Simulation summary

According to PET-MAD-S 1.6 (machine-learned potential), full-Heusler TiRu<sub>2</sub>Ge (under +3.6% shear between [110] and [001]) has a lowest ω<sub>opt</sub>(Γ) (< 0 if imaginary) of 181.2 1/cm.